formula, space group, system, theory, remark, net magnetization [Bohr magnetons per atom]
Fe6Co2MnNi, P4mm, -, mBEEF, -, 2.18
orthorhombic Fr₃CrF₇, Pbam, -, r²SCAN+U, -, 0.18
trigonal Cr₂AsTe₆, P3̄1m, on the lattice of Cr2SbTe6, r²SCAN+rVV10, -, 0.48
Ti8Co15Si8, F-43m, -, r²SCAN, -, 0.42
rhombohedral LiSmS₂, R3̄m, +1.12% shear strain between [0001] and [11-20], r²SCAN, -, 1.25
rhombohedral ScAl(BO₃)₂, R3̄, -, HSE06, -, 0.00
rhombohedral Mn₄STe₃, R3m, on the lattice of Zn4STe3, GAM, -, 2.48
orthorhombic TlBa₂Cu₂AmO₇, Pmm2, -, r²SCAN+U, -, 0.00
SrMoF6, R-3, -, LDA+SOC, -, 0.25
triclinic NiGe₂O₅, P1̄, -, HSE06, the magnetic order is undecided, 0.00
Pt7Te2Se6, P-3m1, -, rev-vdW-DF2, -, 0.00
rhombohedral IrPt₁₂Ag₁₃, R3̄, -, r²SCAN, -, 0.00
monoclinic Ba₄AuGa, C2/c, -, r²SCAN, -, 0.02
orthorhombic Pr₂CuSn₄, Pnma, -, GGA-PBEsol, 4f moments left out, 0.00
hexagonal FeS, P6̄m2, at 6 GPa, MS1, not the ground state, 1.50
trigonal TiMnTe₄, P3̄m1, +1.5% shear strain between [11-20] and [0001], rVV10, -, 0.46
FeRh5Al4, P4/mmm, -, r²SCAN, -, 0.43
tetragonal V₅Ge₃, I4/mcm, -, LAK, in its own antiferromagnetic order, 0.00
monoclinic K₃GdF₆, P2₁/c, -, GGA-PBEsol, -, 0.70
TaMn₂ Laves phase, -, -, B3LYP, in its own antiferromagnetic order, 0.00
trigonal CsY₃HfZr₄N₉, P3m1, -, r²SCAN+rVV10, -, 0.00
triclinic MnS₅F, P1, -, r²SCAN+rVV10, -, 0.00
orthorhombic Ni₂PdO₄, Cmmm, -, r²SCAN+U, -, 0.00
tetragonal Rh₃Ni₅, I4̄m2, -, TM, -, 0.59